First-principles data

Within LDA, C3H10Cl2N2O4 (P-1) is found to have an effective mass of electrons of 1.53 m_e.
Within r2SCAN, Ru3Sc2Ta (P4/mmm) is found to have an interband imaginary permittivity ε″ at 0.5 eV of 37, an interband imaginary permittivity ε″ at 0.75 eV of 23, an interband imaginary permittivity ε″ at 1 eV of 17, an interband imaginary permittivity ε″ at 1.25 eV of 14, an interband imaginary permittivity ε″ at 1.5 eV of 19 and an interband imaginary permittivity ε″ at 2 eV of 25.
Within r2SCAN+rVV10, CuC12N4H8Br2 (P-1) is found to have a saturation magnetization of 0.037 T.
Within r2SCAN, Sr20Ge11 (Amm2) (remark: the magnetic order is undecided) is found to have a net magnetic moment μ of 0.06 μB per atom.
Within r2SCAN+rVV10, La8Sb5Sn (I-4) is found to have a C11 of 110 GPa, a C12 of 32.2 GPa, a C13 of 32.9 GPa, a C33 of 111 GPa, a C44 of 23.9 GPa and a C66 of 23.8 GPa.
Within PBEsol, MoCo3Pt4 (I4/mmm) is found to have an enthalpy of formation of -0.13 eV atom⁻¹.
Within vdW-DF-cx, cubic cadmium selenide (F-43m) is found to have an orientation-averaged shear modulus G of 13.7 GPa, an isotropic Young's modulus of 37.7 GPa, a Poisson's ratio (polycrystalline average) of 0.376, a C11 of 60.8 GPa, a C12 of 45.6 GPa and a C13 of 45.6 GPa. Measurements on CdSe (F-43m) find a Young's modulus of 53 GPa (film, on GaSb (211)B substrate, nanoindentation). Measurements on CdSe (P63mc) find a shear modulus of 15.3 GPa and a Poisson's ratio of 0.37.
PtTa2Zr2 (I4/mmm) was studied in PET-OMAD-S (machine-learned potential), where its Hill shear modulus equals 54.20 GPa, its VRH Young's modulus equals 145.5 GPa, its C11 equals 211.1 GPa, its C12 equals 127.8 GPa, its C13 equals 124.4 GPa and its C33 equals 206.8 GPa.
Within r2SCAN+rVV10 with HSE06 band edges, the trigonal La2O3(0001)/grossite CaAl4O7(100) interface is found to have a valence band lineup (La2O3 measured from CaAl4O7) of 0.98 eV and a conduction band lineup (La2O3 measured from CaAl4O7) of 0.37 eV.
Within r2SCAN+rVV10, the tetragonal TaP(101)/cubic TaN(100) interface, lattice match 2 is found to have an interface separation energy of 2.88 J m-2, a closest atomic contact across the interface of 2.37 Å and a Φ(TaP) − Φ(TaN) of 1.61 eV.
AlGa2InN6Sc2 (Pm) was studied in G0W0+BSE, where its index of refraction at 589 nm (excitons included) equals 2.933.
Within r2SCAN, CaCu2GeSi (I4mm) is found to have an ω_p of 5.94 eV, an rms Fermi velocity ⟨v_F²⟩^(1/2) of 8.78 ×10⁵ m/s, a figure of merit ρ_0λ of 12.4 ×10⁻¹⁶ Ω m², an ω_p,min of 5.50 eV, a largest intraband plasma frequency of 6.75 eV and a best-axis ρλ of 9.81 ×10⁻¹⁶ Ω m².
LiLa2FeO6 (R-3) was studied in r2SCAN+U, where its mean atomic spin moment of iron including its induced spin density equals 3 μ_B.
Within r2SCAN, O15P5Pb2Rb (Pc) is found to have a nearest-neighbour P–O distance of 1.48 Å, a nearest-neighbour Pb–O distance of 2.41 Å and a nearest-neighbour Rb–O distance of 2.86 Å.
Within HSE06, NbNi5O24P6 (R3) is found to have a maximum absolute local magnetic moment on Ni (atomic-sphere integration) of 1.85 μ_B and a maximum absolute local magnetic moment on O (atomic-sphere integration) of 0.35 μ_B.
Within r2SCAN+rVV10, Pnma CuSbS2(001) on Pmn21 Cu2CdSiS4(010) is found to have an interface separation energy of 0.741 J m-2, a closest atomic contact across the interface of 2.27 Å and an interfacial dipole of 0.536 eV.
Within SevenNet-l3i5+D3(BJ) (machine-learned potential), Cl3Cs2HfI3 (Fmm2) (remark: without LO-TO splitting) is found to have an ω_max(Γ) of 290 cm⁻¹.
Li2MgS4Si (I-4) (under biaxial strain of +1% in the (001) plane) was studied in PBEsol, where its atomic volume equals 20.1 Å³ per atom.
TaWNiCu (Pmmm) was studied in mBEEF, where its atomic volume equals 13.5 Å³ per atom.
Within MACE-MPA-0 (machine-learned potential), LaYGaSi (Amm2) is found to have an atomic volume of 24.8 Å³ per atom.
Al8LaZn3 (P3m1) was studied in r2SCAN+SOC, where its atomic volume equals 18.8 Å³ per atom.
Within HSE06, on the structure from r2SCAN, Sr5W3O14 (Aea2) is found to have a high-frequency dielectric constant (HSE06) of 3.88.
Mg on Ga's site in RbGaCr2O8 (C2/m) was studied in DD-RSH-CAM (remark: further charges may be stable), where its acceptor ionization energy (0/1−) equals 2.72 eV and its (0/1−) thermodynamic transition level below the conduction band edge equals 3.14 eV.
Within r2SCAN, MoN2Zr (P3m1) is found to have an atomic volume of 11.1 Å³ per atom.